DFT results

O migration by the vacancy mechanism in Ga2O3 (β-phase, charge +2) was studied in HSE (remark: not checked against measurements), where its Em (third-shortest jump, 2.81 Å) equals 2.05 eV.
Interstitial B (Bᵢ) diffusion in orthorhombic disilicon dinitride oxide (Cmc2₁, No. 36) (q=+3) was studied in HSE, where its migration barrier Em in the [0 0 1] direction equals 1.59 eV.
Interstitial Br (Brᵢ) diffusion in zinc-blende boron nitride (q=+1) was studied in HSE (remark: this method missed its lab check), where its migration energy barrier for 3D percolation equals 5.77 eV.
Within HSE, vacancy-assisted diffusion of substitutional Ca on Y sites in rhombohedral yttrium oxide fluoride (R-3m, No. 166) (q=-4) (remark: The guest and the vacancy have formal charges of one sign, so they may repel, and be kept together only by the definition) is found to have a migration energy barrier Em parallel to the (0 0 1) plane of 3.15 eV and an energy of the highest saddle point for an impurity jump of 2.83 eV.
Interstitial Be (Beᵢ) diffusion in zinc-blende ZnSe (q=+2) was studied in HSE (remark: this method missed its lab check), where its migration energy barrier for 3D percolation equals 1.09 eV.
N vacancy hopping in ordered Zr₀.₁₂₅Ti₀.₈₇₅N (Fm-3m, No. 225) (path: the easiest) was studied in r2SCAN on a learned potential's paths, where its migration energy barrier equals 3.09 eV.
Interstitial H (Hᵢ) diffusion in zinc-blende cadmium(II) telluride (q=-1) was studied in RPA+ on r2SCAN's orbitals (remark: this method missed its lab check), where its migration energy barrier for 3D percolation equals 0.77 eV.
Within r²SCAN, vacancy-assisted diffusion of substitutional Sb on Si sites in diamond-cubic elemental silicon (Fd-3m, No. 227) (q=+1) is found to have a migration energy (Em) for three-dimensional transport of 1.22 eV.
Be migration by the vacancy mechanism in Be2Ge2AsP3 (C2) (charge: 2, path: the easiest) was studied in r2SCAN on a learned potential's paths, where its migration energy barrier equals 2.13 eV.
Interstitial Au (Auᵢ) diffusion in hexagonal lanthanum sesquioxide (q=-1) was studied in r²SCAN (remark: In r2SCAN a form with the displaced host atom further from the guest, or the host further rearranged, lies up to 0.2 eV below the lowest compact form; this method missed its lab check), where its energy barrier for diffusion within the (0 0 1) plane equals 0.88 eV.
O vacancy hopping in Ba₂InAlO₅ (P6₃/mmc, No. 194) (ion charge: -2, path: the easiest) was studied in HSE06 on a learned potential's paths, where its migration energy barrier equals 0.50 eV.
Interstitial B (Bᵢ) diffusion in wurtzite zinc monoxide (q=+3) was studied in r²SCAN (remark: this method missed its lab check), where its energy barrier for diffusion within the (0 0 1) plane equals 1.18 eV.
In migration by the vacancy mechanism in BeO (wurtzite, on Be's site, paired with a vacancy of Be, charge -1) was studied in RPA+ on HSE06's orbitals (remark: this method missed its lab check), where its energy barrier for diffusion within the (0 0 1) plane equals 2.20 eV.
Interstitial Sc (Scᵢ) diffusion in Mn₂Sc₂O₇ (Fd-3m, No. 227) (ion charge: 3, path: the easiest) was studied in HSE06 on a learned potential's paths, where its migration energy barrier equals 1.34 eV.
Ga migration by the vacancy mechanism in SiC (F-43m) (3C, on Si's site, paired with a vacancy of Si, charge -2, unpaired electrons: 3) was studied in r²SCAN (remark: The lowest form has the vacancy as far from the guest as the definition allows, so they may repel, and be kept together only by the definition; If the spin changes on the way, to 1 unpaired electrons, the barrier in r2SCAN could be as low as 3.69 eV; If the spin changes on the way, to 1 unpaired electrons, the barrier in HSE06 could be as low as 3.60 eV), where its migration energy (Em) for three-dimensional transport equals 3.84 eV and its energy of the highest saddle point for an impurity jump equals 3.09 eV.
Within r2SCAN+rVV10 on a learned potential's paths, interstitial Se (Seᵢ) diffusion in ordered MgTe₀.₂Se₀.₈ (I-4m2, No. 119) (path: the easiest) is found to have a migration energy barrier of 0.56 eV.
Interstitial Si (Siᵢ) diffusion in zinc-blende boron monoarsenide (q=+2) was studied in RPA+ on HSE06's orbitals (remark: In r2SCAN a form with the displaced host atom further from the guest, or the host further rearranged, lies up to 0.8 eV below the lowest compact form; this method missed its lab check), where its migration energy barrier for 3D percolation equals 1.50 eV.
Within HSE, Mg migration by the interstitial mechanism in GaAs (zinc-blende, charge +2) is found to have a migration energy barrier for 3D percolation of 0.87 eV.
Within HSE, interstitial Mo (Moᵢ) diffusion in zircon-type ZrSiO₄ (I4₁/amd, No. 141) (q=+2, unpaired electrons: 2) is found to have a migration barrier Em in the [0 0 1] direction of 1.11 eV.
Interstitial Ag (Agᵢ) diffusion in polar orthorhombic hafnium(IV) oxide (Pca2₁, No. 29) (q=+1) was studied in HSE, where its migration barrier Em in the [0 0 1] direction equals 1.27 eV.
Interstitial Ga (Gaᵢ) diffusion in α-quartz silicon(IV) oxide (q=+3) was studied in r²SCAN (remark: this method missed its lab check), where its activation energy for migration along [0 0 1] equals 0.11 eV.
F migration by the vacancy mechanism in CaF2 (fluorite-type, charge +1) was studied in CCSD(T) embedded in RPA+, where its E_mig for a single NN jump of 2.72 Å equals 0.29 eV.
Interstitial Cr (Crᵢ) diffusion in ordered zinc-blende Si₀.₅Ge₀.₅ (q=+1, unpaired electrons: 5) was studied in HSE, where its migration energy barrier for 3D percolation equals 0.65 eV.
Cd vacancy hopping in CdGaSbS (R3m, No. 160) (ion charge: 2, path: the easiest) was studied in HSE06 on a learned potential's paths, where its migration energy barrier equals 0.85 eV.
Interstitial Fe (Feᵢ) diffusion in ordered ferroelectric Hf₀.₅Zr₀.₅O₂ (Pc, No. 7) (q=0, unpaired electrons: 2) was studied in r²SCAN, where its migration barrier Em in the [1 0 0] direction equals 1.71 eV, its upper limit of the migration energy within the (0 1 0) plane equals 1.89 eV and its upper limit of the migration energy for three-dimensional diffusion equals 2.97 eV.
Within RPA+ on HSE06's orbitals, Zr migration by the interstitial mechanism in AlAs (zinc-blende, charge +1, unpaired electrons: 3) (remark: If the spin changes on the way, to 1 unpaired electrons, the barrier in r2SCAN could be as low as 1.82 eV) is found to have a migration energy barrier for 3D percolation of 2.39 eV.
Cl migration by the vacancy mechanism in WS2 (P63/mmc) (bulk 2H, on S's site, paired with a vacancy of S, charge +1) was studied in HSE (remark: At the highest saddle the closed shell isn't the lowest electronic state), where its Em (along [1 0 0] and possibly other directions) equals 3.38 eV and its energy of the highest saddle point for an impurity jump equals 3.27 eV.
Interstitial N (Nᵢ) diffusion in rutile titanium(IV) oxide (q=+3) was studied in RPA+ on HSE06's orbitals (remark: this method missed its lab check), where its migration energy barrier for 3D percolation equals 1.00 eV.
Interstitial Cu (Cuᵢ) diffusion in bulk 2H-tungsten(IV) selenide (q=+1) was studied in CCSD(T) embedded in RPA+ (remark: this method missed its lab check), where its energy barrier for diffusion within the (0 0 1) plane equals 0.51 eV.
Within HSE, interstitial Ag (Agᵢ) diffusion in diamond-cubic carbon (Fd-3m, No. 227) (q=0, unpaired electrons: 3) (remark: If the spin changes on the way, to 1 unpaired electrons, the barrier in r2SCAN could be as low as 4.51 eV; If the spin changes on the way, to 1 unpaired electrons, the barrier in HSE06 could be as low as 4.36 eV) is found to have a migration energy (Em) for three-dimensional transport of 6.11 eV.
Within HSE06 on a learned potential's paths, interstitial S (Sᵢ) diffusion in Tl₃TaS₄ (I-43m, No. 217) (path: the easiest) is found to have a migration energy barrier of 0.50 eV.
F migration by the interstitial mechanism in Al2O3 (θ-phase, charge -1) was studied in HSE (remark: this method missed its lab check), where its activation energy for migration along [0 1 0] equals 0.68 eV.